Simulation summary

compound  space group  case  method  Seebeck coefficient at 900 K and a carrier concentration of 1e+18 cm⁻³ [uV/K]  Seebeck coefficient at 900 K and a carrier concentration of 1e+19 cm⁻³ [uV/K]  Seebeck coefficient at 900 K and a carrier concentration of 1e+20 cm⁻³ [uV/K]  Seebeck coefficient at 900 K and a carrier concentration of 1e+21 cm⁻³ [uV/K]
AsSe2  No. 12  CB electrons  HSE06 + spin-orbit coupling  -611  -466  -271  -100
Mg2Cd3TeS4  I-4m2  holes  HSE06 + spin-orbit coupling  712  514  316  112